First-principles data

## MgRh2Ge2 in P21/m
DFT-r2SCAN results
first-neighbor distance r(Rh–Ge): 2.37 Å
first-neighbor distance r(Mg–Rh): 2.71 Å

## BaPtAg2 in R3m
DFT-r2SCAN results
first-neighbor distance r(Pt–Ag): 2.73 Å
distance between nearest silver atoms: 2.79 Å
first-neighbor distance r(Ba–Ag): 3.12 Å

## YFe4B in P6/mmm
DFT-r2SCAN results
first-neighbor distance r(Fe–B): 2.11 Å
distance between nearest iron atoms: 2.49 Å
first-neighbor distance r(Y–B): 2.93 Å
first-neighbor distance r(Y–Fe): 2.93 Å

## trigonal Sr2In6Sn in P-3m1
DFT-r2SCAN results
distance between nearest indium atoms: 3.02 Å
first-neighbor distance r(In–Sn): 3.05 Å
first-neighbor distance r(Sr–In): 3.61 Å

## triclinic YAgW2O8 in P-1
DFT-r2SCAN results
first-neighbor distance r(W–O): 1.76 Å
first-neighbor distance r(Ag–O): 2.20 Å
first-neighbor distance r(Y–O): 2.26 Å

## monoclinic NaBiIn2Br6 in P21/c
r²SCAN+rVV10 results
first-neighbor distance r(Bi–Br): 2.86 Å
first-neighbor distance r(Na–Br): 2.90 Å
first-neighbor distance r(In–Br): 3.18 Å

## α-ThSi2-type LaGe2 in I41/amd
DFT-r2SCAN results
distance between nearest germanium atoms: 2.54 Å
first-neighbor distance r(La–Ge): 3.31 Å

## hexagonal GdCuSn in P63mc
DFT-r2SCAN results
first-neighbor distance r(Cu–Sn): 2.70 Å
first-neighbor distance r(Gd–Cu): 2.94 Å

## Ta2Fe3Ga in P63/mmc
DFT-r2SCAN results
distance between nearest iron atoms: 2.34 Å
first-neighbor distance r(Fe–Ga): 2.48 Å
first-neighbor distance r(Ta–Ga): 2.84 Å

## orthorhombic V2MoGe6 in C222
DFT-r2SCAN results
distance between nearest germanium atoms: 2.58 Å
first-neighbor distance r(V–Ge): 2.60 Å
first-neighbor distance r(Mo–Ge): 2.63 Å

## Fr2NbNiS4 in Fddd
r²SCAN+rVV10 results
first-neighbor distance r(Ni–S): 2.27 Å
first-neighbor distance r(Nb–S): 2.29 Å
first-neighbor distance r(Fr–S): 3.63 Å

## HfTiTaPd in P4mm
DFT-r2SCAN results
first-neighbor distance r(Ti–Pd): 2.78 Å
first-neighbor distance r(Ti–Ta): 2.81 Å
first-neighbor distance r(Hf–Pd): 2.86 Å

## Y2InN in Cmcm
DFT-r2SCAN results
first-neighbor distance r(Y–N): 2.42 Å
distance between nearest indium atoms: 2.92 Å

## Na2Eu(CO3)F3 in Pbca
DFT-r2SCAN results
first-neighbor distance r(C–O): 1.26 Å
first-neighbor distance r(Na–F): 2.21 Å
first-neighbor distance r(Na–O): 2.25 Å
first-neighbor distance r(Eu–F): 2.34 Å

## hexagonal Mg2PdIn in P63/mmc
DFT-r2SCAN results
first-neighbor distance r(Pd–In): 2.68 Å
first-neighbor distance r(Mg–Pd): 2.78 Å

## FeAuO4 in I41md
r²SCAN+U results
first-neighbor distance r(Fe–O): 1.96 Å
first-neighbor distance r(Au–O): 1.99 Å